First-principles data

Crystal; Symmetry; Functional; Energy above hull [meV/atom]; Cohesive energy [eV/atom]; Density [g/cm³]; Formation energy with spin-orbit coupling [eV/atom]; experimental value
orthorhombic Sn₂Pt₂TaSc; Pmn2₁; r²SCAN; 14; 5.89; 11.37; -0.914; -
beta-osmium tetraphosphide; -; r²SCAN; 0.0; 4.80; 6.66; -0.456; density = 6.73 g/cm³ (h (triclinic), 298 K, X-ray density)